First-principles data

- rhombohedral Hf2PS (R3m): r²SCAN unit cell volume (hexagonal axes) 211.8 Å³, number of atoms in the cell 12, volume per atom 17.65 Å³
- LaRhAsO (P4/nmm): mBEEF cell volume 144.8 Å³, number of formula units Z 2
- NaSbS2 (R-3m): r2SCAN+rVV10 cell volume (hexagonal axes) 269.5 Å³, number of atoms in the cell 12
- cubic CaCl2 (calcium chloride) (Fm-3m): PBE+D3(BJ) unit cell volume 294.9 Å³, number of atoms in the cell 12
- tetragonal Nb3Mo2Co (P4/mmm): r2SCAN+rVV10 cell volume (Z = 1) 94.56 Å³
- orthorhombic Y4SnPTe2 (Imma): BEEF-vdW unit cell volume (Z = 4) 907.1 Å³, volume per atom 28.35 Å³
- hexagonal ordered Si0.5Sn0.5 (P63/mmc): PET-OMat-S (machine-learned potential) volume of the unit cell 93.36 Å³, number of atoms in the cell 4, volume per atom 23.34 Å³
- PbCd3S4 (Pm): HSE volume of the unit cell 221.1 Å³, number of atoms in the cell 8, volume per atom 27.64 Å³
- tetragonal TiMo2Cr (P4/mmm): WC cell volume 57.29 Å³, number of formula units Z 1
- monoclinic Bi3InTe6 (C2/m): r2SCAN+rVV10 volume of the conventional unit cell (40 atoms) 1442 Å³, volume per atom 36.04 Å³
- InAsO3 (Pnma): HSE06+D3 volume of the unit cell 243.0 Å³, number of atoms in the cell 20
- rhombohedral SrCaTi2F12 (R-3m): GGA-PBEsol unit cell volume (hexagonal axes) 595.9 Å³, number of formula units Z 3, volume per atom 12.41 Å³